{"formula": "Ga12Rh6La", "sg": "R-3m", "xc": "r2SCAN", "reflectance (450 nm) [%]": 47, "reflectance (550 nm) [%]": 50, "reflectance (633 nm) [%]": 50, "reflectance (650 nm) [%]": 50}
{"formula": "Y2VO5", "sg": "C2/c", "case": "Sb substituting for V, 1 in 4", "xc": "revM11", "calculated gap between filled and empty levels [eV]": 8.625, "net spin moment of the cell [μB]": 2, "largest spin moment on one atom [μB]": 0.951}
{"formula": "ordered Hf0.5Ti0.5CoIrGa", "sg": "P-4m2", "xc": "r2SCAN", "states at the Fermi level [per eV per atom]": 0.30}
{"formula": "A15 SnZr3", "xc": "PET-OMat-S (machine-learned potential)", "bulk modulus [GPa]": 95}
{"formula": "FeHf2", "sg": "I4/mcm", "xc": "r2SCAN", "largest spin moment within a sphere [μB]": 1.09}
{"formula": "ordered PbZr0.25Ti0.75O3", "sg": "I4mm", "case": "vacancy-mediated lead self-diffusion, ion charge: 2, path: the easiest that leads in all three directions", "xc": "r2SCAN on a learned potential's paths", "migration barrier in all three directions [eV]": 4.03}
{"formula": "Bi2SmO4Cl", "sg": "P4/mmm", "case": "at 300 kelvin", "xc": "r2SCAN", "frequency below which heat is carried (50%) [cm-1]": 60, "frequency below which heat is carried (90%) [cm-1]": 298}
{"formula": "Fe21Mo2C6", "sg": "Fm-3m", "xc": "r2SCAN", "calculated band gap [eV]": 0.0}
{"formula": "amorphous Si0.7Nd0.3O1.85 on a GaN substrate", "xc": "r2SCAN with hybrid band edges", "remark": "a learned potential made the glass; 4f levels left out", "hole barrier [eV]": 1.316}
{"formula": "Pb3BaS4", "sg": "P4/mmm", "xc": "LDA", "hole mass (harmonic mean over directions) [m_e]": 0.144}
{"formula": "CrCs2Cl2F4", "sg": "I4/mmm", "xc": "r2SCAN+U+rVV10 shifted to the HSE06 gap", "calculated onset above band gap [eV]": 2.59, "onset of direct absorption at 10 per μm [eV]": 5.05, "direct absorption at 589 nm [per μm]": 0.00, "efficiency of an ideal solar cell 0.5 μm thick by direct absorption [%]": 1.6}
{"formula": "YLa2As3", "sg": "P-3m1", "xc": "r2SCAN+rVV10", "states at the Fermi level per eV per atom of its element (La 5d)": 0.039, "states at the Fermi level per eV per atom of its element (La 4f)": 0.013, "states at the Fermi level per eV per atom of its element (Y 4d)": 0.032, "states at the Fermi level per eV per atom of its element (As 4s)": 0.00, "states at the Fermi level per eV per atom of its element (As 4p)": 0.049}
{"formula": "Ru3WSc2", "sg": "P-3m1", "xc": "r2SCAN", "bulk modulus [GPa]": 209}
{"formula": "Na8CmSi6O18", "sg": "R-3m", "xc": "HSE06", "calculated least direct gap [eV]": 1.41}
{"formula": "YSF (yttrium fluorosulfide)", "sg": "Pnma", "case": "at 300 kelvin", "xc": "r2SCAN", "median free path (heat carriers) [nm]": 20, "median speed (heat carriers) [km/s]": 2.6, "median lifetime (heat carriers) [ps]": 6.8}
{"formula": "OF2", "sg": "I41/amd", "case": "at 2 GPa", "xc": "r2SCAN+D3(BJ)", "lowest optical phonon at the zone centre (negative if imaginary) [cm⁻¹]": 17.63}
{"formula": "amorphous Si2N2O", "case": "selenium-for-nitrogen substitution, site-averaged", "xc": "HSE06", "remark": "this method failed its lab check in oxides; a learned potential made the glass; often metastable; the carrier often lies away from the defect", "transition level above valence band (+2/+1) [eV]": 0.02, "transition level below conduction band (+2/+1) [eV]": 4.67}
{"formula": "DyMgIn", "sg": "P-62m", "xc": "r2SCAN + spin-orbit coupling", "remark": "The undoped crystal's own electrons and holes change the coefficient by 10 μV/K or more up to 10²⁰ per cm³ at 300 K, up to 10²¹ at 600 K and up to 10²¹ at 900 K, and the second set's often at heavier doping and lower temperature too. Those values, of which some even have their sign reversed, hang on the overlap, and on giving electrons and holes the same relaxation time. r2SCAN can close a real gap. In the DFT code and without spin-orbit coupling, HSE06 gives these bands no gap", "undoped Seebeck coefficient with scattering by density of states (300 K) [μV/K]": 6, "undoped Seebeck coefficient with scattering by density of states (600 K) [μV/K]": 10, "undoped Seebeck coefficient with scattering by density of states (900 K) [μV/K]": 9}
{"formula": "Mg2Ga", "sg": "P-62c", "xc": "r2SCAN", "nearest neighbours (Mg–Ga) [Å]": 2.75}
{"formula": "Nb3TiRh2", "sg": "P4mm", "xc": "optB88-vdW", "density of states within about 0.2 eV of the Fermi level [states/eV per atom]": 0.976}
{"formula": "Zr2MnLaN4", "sg": "Cmcm", "xc": "r2SCAN", "resistivity times mean free path along worst axis [×10⁻¹⁶ Ω m²]": 60.2}
{"formula": "Zn3AuNi4", "sg": "Pmma", "xc": "r2SCAN", "plasma frequency [eV]": 4.44, "rms Fermi velocity [×10⁵ m/s]": 4.50, "resistivity times mean free path [×10⁻¹⁶ Ω m²]": 11.9, "lowest plasma frequency [eV]": 4.05, "highest plasma frequency [eV]": 4.65, "resistivity times mean free path along best axis [×10⁻¹⁶ Ω m²]": 10.8}
{"formula": "YC (yttrium monocarbide)", "sg": "C2/m", "case": "neutral yttrium vacancy (5-fold site), supercell of 24 atoms", "xc": "PBEsol", "density of states within about 0.4 eV of the Fermi level [states/eV per atom]": 0.522}
{"formula": "Al4RuCo3", "sg": "P4/mmm", "xc": "r2SCAN", "net moment [μB per atom]": 0.0}
{"formula": "Cr2Nb2C3", "sg": "C2/m", "xc": "r2SCAN", "shear modulus [GPa]": 152, "Young's modulus [GPa]": 374}
{"formula": "GaPtTa", "sg": "F-43m", "case": "silicon-for-gallium substitution, at the defect's most favorable μ limit", "xc": "r2SCAN with HSE06 band edges", "remark": "further charges may be stable", "formation energy with Fermi level at valence band top (charge +1) [eV]": -0.66, "formation energy with Fermi level at valence band top (charge 0) [eV]": 0.97}
{"formula": "TeS", "sg": "P212121", "xc": "r2SCAN+rVV10", "energy of formation [eV per atom]": 0.1}
{"formula": "LaZn5 (0001) (P6/mmm)/KAs (001) (P212121)", "xc": "r2SCAN+rVV10 with HSE06 band edges", "remark": "this method failed a lab check: a barrier's change between two metals on one substrate", "electron barrier [eV]": 0.546, "hole barrier [eV]": 0.800}
{"formula": "CdCuAgSiTe4", "sg": "I-4", "case": "arsenic-for-tellurium substitution", "xc": "a hydrogen-like model (on r2SCAN+rVV10's band mass)", "remark": "a hydrogen-like estimate", "defect's acceptor level, above the valence-band top [eV]": 0.04, "defect's deepest level, from the nearer band edge [eV]": 0.04}
{"formula": "AgGaO5S", "sg": "C2/c", "xc": "r2SCAN", "electron mass (at 3° from c) [m_e]": 0.38, "electron mass (along b) [m_e]": 0.39, "electron mass (at 3° from the normal to the bc plane) [m_e]": 0.50}
{"formula": "TaLi4N3", "sg": "Ibca", "xc": "r2SCAN", "shear modulus [GPa]": 66.5, "Young's modulus [GPa]": 160, "Poisson ratio": 0.20, "density [g/cm³]": 5.00, "hydrostatic bulk modulus [GPa]": 89.3, "universal anisotropy index": 0.06}
{"formula": "Ti3GeO8", "sg": "P-4m2", "case": "tantalum-for-titanium substitution (site 1 of 2), 1 out of 12", "xc": "r2SCAN", "remark": "doubtful: the moment doesn't fit the electron count, so bands are partly filled on this k-mesh", "calculated widest gap near the Fermi level [eV]": 2.436, "calculated gap between filled and empty levels [eV]": 0.000}